{"compound": "orthorhombic AlCr2VB4", "space_group": "Pmmm, no. 47", "method": "r2SCAN", "incompressibility [GPa]": 208}
{"compound": "trigonal Pt2YB", "space_group": "P3_212, no. 153", "system": "palladium at the platinum position, 1/18 substitution", "method": "TM", "calculated gap between the highest occupied and lowest unoccupied levels [eV]": 0.000}
{"compound": "tetragonal Au3Ni", "space_group": "I4/mmm, no. 139", "method": "r2SCAN", "ρ(300 K) [uOhm cm]": 3}
{"compound": "monoclinic C4H21NO6", "space_group": "P2_1/m, no. 11", "method": "r2SCAN+D4", "remark": "doubtful", "harmonic average of the effective mass of holes over crystal directions [m_e]": 4.878}
{"compound": "K3AgMo4O12", "space_group": "Im-3m", "method": "r2SCAN", "atomic volume [Å³/atom]": 12}
{"compound": "tetragonal Pt4Pd2La2P", "space_group": "I4/mmm, no. 139", "method": "r2SCAN", "ρ × λ (worst axis) [×10⁻¹⁶ Ω m²]": 51.7}
{"compound": "monoclinic Sn2Ge3Si3", "space_group": "Cm, no. 8", "method": "SG4", "ΔE_f [eV/atom]": 0.1}
{"compound": "C10H5F4MnO2", "space_group": "P-1", "method": "r2SCAN+rVV10", "electron DOS effective mass [m_e]": 6.8, "effective density of states in the conduction band at 300 K [cm^-3]": 4.4e+20, "energy offset of the second conduction band from the first [eV]": 0.01, "effective mass of a hole (m*_h) [m_e]": 24, "m_dh* [m_e]": 17, "effective density of states in the valence band at 300 K [cm^-3]": 1.8e+21}